DFT results

Formula  Space group  Case  Functional  Remark  Result
Y2Ni4RuGe3  P-4m2  -  r²SCAN  -  Y 4d PDOS at E<sub>F</sub> (states/eV/Y atom) 0.50; Ni 3d PDOS at E<sub>F</sub> (states/eV/Ni atom) 0.61; Ru 4d PDOS at E<sub>F</sub> (states/eV/Ru atom) 0.62; Ge 4s PDOS at E<sub>F</sub> (states/eV/Ge atom) 0.031; Ge 4p PDOS at E<sub>F</sub> (states/eV/Ge atom) 0.36
rhombohedral GST124 (GeSb<sub>2</sub>Te<sub>4</sub>)  R3m  Ni atom occupying a Ge lattice site (NiGe)  r²SCAN+rVV10 with HSE06 band edges  -  (0/−) thermodynamic transition level above the valence band edge 0.10 eV; (0/−) thermodynamic transition level below the conduction band edge 0.30 eV; (−/2−) thermodynamic transition level above the valence band edge 0.10 eV; (−/2−) thermodynamic transition level below the conduction band edge 0.30 eV
tetragonal Al<sub>8</sub>Cr<sub>4</sub>Nd  I4/mmm  -  r²SCAN  -  highest spin magnetic moment μ<sub>spin</sub> in any atom-centred sphere with 4f moments left out 2.97 μB; E(best non-AM order) − E(best AM order) -198 meV per magnetic atom
orthorhombic AlCa<sub>3</sub>P<sub>3</sub>  Pnma  P vacancy (VP), Wyckoff position 4c at (0.24, 0.25, 0.63), growth conditions giving the defect its lowest formation energy  r²SCAN with HSE06 band edges  further charges may be stable  defect formation energy ΔH<sub>D</sub>,q (q = +3, E<sub>F</sub> = E<sub>V</sub>) -0.90 eV; defect formation energy ΔH<sub>D</sub>,q (q = +2, E<sub>F</sub> = E<sub>V</sub>) -0.63 eV; defect formation energy ΔH<sub>D</sub>,q (q = +1, E<sub>F</sub> = E<sub>V</sub>) -0.09 eV; defect formation energy ΔH<sub>D</sub>,q (q = 0, E<sub>F</sub> = E<sub>V</sub>) 1.45 eV